| Crystal | Space group | experiment | Functional | Result |
|---|---|---|---|---|
| Ag6PdF12 | R-3 | - | DFT (r2SCAN) | modulus of elasticity in shear 11.9 GPa; elastic modulus (E) 33.7 GPa; ν 0.41; crystallographic density Dx 5.85 g/cm³; bulk modulus B 65.1 GPa; A^U 0.29 |
| rhombohedral MgPt3O8 | R-3m | - | r2SCAN+rVV10 | modulus of elasticity in shear 45.1 GPa; elastic modulus (E) 115 GPa; ν 0.27; crystallographic density Dx 8.80 g/cm³; bulk modulus B 56.8 GPa; A^U 7.4 |
| PdAu2Sb4 | C2/m | - | DFT (r2SCAN) | modulus of elasticity in shear 23.1 GPa; elastic modulus (E) 63.4 GPa; ν 0.37; crystallographic density Dx 9.90 g/cm³; bulk modulus B 83.0 GPa; A^U 0.91 |
| Ba4LaSe5 | I4/mmm | - | r2SCAN+rVV10 | modulus of elasticity in shear 25.6 GPa; elastic modulus (E) 64.8 GPa; ν 0.26; crystallographic density Dx 5.27 g/cm³; bulk modulus B 45.8 GPa; A^U 1.6 |
| cubic V6PdPt | Pm-3 | - | DFT (r2SCAN) | modulus of elasticity in shear 102 GPa; elastic modulus (E) 260 GPa; ν 0.28; crystallographic density Dx 9.14 g/cm³; bulk modulus B 196 GPa; A^U 0.40 |
| trigonal ScRh3In2 | P-3m1 | - | DFT (r2SCAN) | modulus of elasticity in shear 65.8 GPa; elastic modulus (E) 175 GPa; ν 0.33; crystallographic density Dx 9.86 g/cm³; bulk modulus B 167 GPa; A^U 0.59 |
| tetragonal Hf4RhGa | I422 | - | DFT (r2SCAN) | modulus of elasticity in shear 49.2 GPa; elastic modulus (E) 132 GPa; ν 0.34; crystallographic density Dx 12.7 g/cm³; bulk modulus B 138 GPa; A^U 0.21 |
| Y3O2NS | P63mc | - | DFT (r2SCAN) | modulus of elasticity in shear 57 GPa; elastic modulus (E) 147 GPa |
| orthorhombic Ho5CoSb2 | Pnma | - | r2SCAN+rVV10 | modulus of elasticity in shear 39.4 GPa; elastic modulus (E) 98.9 GPa; ν 0.26; crystallographic density Dx 9.24 g/cm³; bulk modulus B 67.0 GPa; A^U 0.58 |
| orthorhombic yttrium oxycyanamide | Fmmm | - | DFT (r2SCAN) | modulus of elasticity in shear 22 GPa; elastic modulus (E) 63 GPa |
| orthorhombic Y2TaCo2 | Immm | - | DFT (r2SCAN) | modulus of elasticity in shear 30.6 GPa; elastic modulus (E) 83.1 GPa; ν 0.36; crystallographic density Dx 8.16 g/cm³; bulk modulus B 96.6 GPa; A^U 2.3 |
| cubic GdNi2 | Fd-3m | - | DFT (r2SCAN) | modulus of elasticity in shear 49 GPa; elastic modulus (E) 131 GPa |
| monoclinic LiMnI4 | P21/c | - | r2SCAN+rVV10 | modulus of elasticity in shear 10 GPa; elastic modulus (E) 26 GPa |
| PrTl | Pm-3m | - | DFT (r2SCAN) | modulus of elasticity in shear 18.4 GPa; elastic modulus (E) 49.7 GPa; ν 0.35; crystallographic density Dx 9.54 g/cm³; bulk modulus B 56.4 GPa; A^U 2.8 |
| orthorhombic Cu2InS3 | Fdd2 | - | DFT (r2SCAN) | modulus of elasticity in shear 25.8 GPa; elastic modulus (E) 69.8 GPa; ν 0.35; crystallographic density Dx 4.73 g/cm³; bulk modulus B 78.1 GPa; A^U 1.2 |
| hexagonal MgAg4In2 | P63/mmc | - | DFT (r2SCAN) | modulus of elasticity in shear 19.2 GPa; ν 0.38; crystallographic density Dx 8.31 g/cm³; bulk modulus B 74.4 GPa; bulk-to-shear modulus ratio 3.88 |
| pyrite iron(II) disulfide | - | shear modulus = 125.7 GPa (pyrite, 298 K, isotropic average), Young's modulus = 299.9 GPa (pyrite) | DFT (r2SCAN) | modulus of elasticity in shear 145 GPa; elastic modulus (E) 331 GPa |
| orthorhombic Ag2ZnIn | Cmcm | - | r2SCAN+rVV10 | modulus of elasticity in shear 30 GPa; elastic modulus (E) 81 GPa |
| monoclinic Nb3MoO8 | Cm | - | r2SCAN+U | modulus of elasticity in shear 47 GPa; elastic modulus (E) 130 GPa |
| cubic HfNbMoAl | F-43m | - | DFT (r2SCAN) | modulus of elasticity in shear 52.2 GPa; elastic modulus (E) 142 GPa; ν 0.36; crystallographic density Dx 9.30 g/cm³; bulk modulus B 168 GPa; A^U 0.58 |
| CaZnIn | P63/mmc | - | DFT (r2SCAN) | modulus of elasticity in shear 35.9 GPa; elastic modulus (E) 85.4 GPa; ν 0.19; crystallographic density Dx 5.12 g/cm³; bulk modulus B 41.7 GPa; A^U 0.70 |
| orthorhombic NbGaGe | Cmcm | - | DFT (r2SCAN) | modulus of elasticity in shear 95.8 GPa; elastic modulus (E) 236 GPa; ν 0.23; crystallographic density Dx 8.00 g/cm³; bulk modulus B 143 GPa; A^U 0.33 |
| orthorhombic Ni2CrS4 | Imma | - | DFT (r2SCAN) | modulus of elasticity in shear 41.5 GPa; elastic modulus (E) 107 GPa; ν 0.29; crystallographic density Dx 4.43 g/cm³; bulk modulus B 86.0 GPa; A^U 0.14 |
| orthorhombic Sr3Rh | Cmcm | - | r2SCAN+rVV10 | modulus of elasticity in shear 11.7 GPa; elastic modulus (E) 29.5 GPa; ν 0.27; crystallographic density Dx 4.15 g/cm³; bulk modulus B 20.0 GPa; A^U 0.39 |
| tetragonal ordered GaSb0.5P0.5 | I-42d | - | r2SCAN+rVV10 | modulus of elasticity in shear 45 GPa; elastic modulus (E) 112 GPa |
| Mg2Hf2VN5 | C2/m | - | DFT (r2SCAN) | modulus of elasticity in shear 162 GPa; elastic modulus (E) 387 GPa |
| orthorhombic La4InSn3 | Pmm2 | - | DFT (r2SCAN) | modulus of elasticity in shear 29.7 GPa; elastic modulus (E) 75.8 GPa; ν 0.28; crystallographic density Dx 6.56 g/cm³; bulk modulus B 56.6 GPa; A^U 1.2 |
| Sr5Hg3 | I4/mcm | - | DFT (r2SCAN) | modulus of elasticity in shear 7 GPa; elastic modulus (E) 20 GPa |
| C10H12O4S | P21 | - | r2SCAN+rVV10 | modulus of elasticity in shear 6.5 GPa; elastic modulus (E) 16.4 GPa; ν 0.27; crystallographic density Dx 1.50 g/cm³; bulk modulus B 11.7 GPa; A^U 1.2 |
| rhombohedral Mg3Al2O6 | R-3m | - | DFT (r2SCAN) | modulus of elasticity in shear 76 GPa; elastic modulus (E) 183 GPa |
| tetragonal HfPd6Ag | P4/mmm | - | DFT (r2SCAN) | modulus of elasticity in shear 54.0 GPa; elastic modulus (E) 147 GPa; ν 0.36; crystallographic density Dx 12.2 g/cm³; bulk modulus B 170 GPa; A^U 1.8 |
| rhombohedral Ga2GeSiSe2 | R3m | - | r2SCAN+rVV10 | modulus of elasticity in shear 25 GPa; elastic modulus (E) 62 GPa |